- C36H34N4O4 (P-1, triclinic): r²SCAN+rVV10 energy above the convex hull 173 meV/atom, cohesive energy 5.10 eV per atom, mass per unit volume 1.40 g/cm^3
- CaIn5 (Cmmm, orthorhombic): r2SCAN meta-GGA bulk modulus K 42 GPa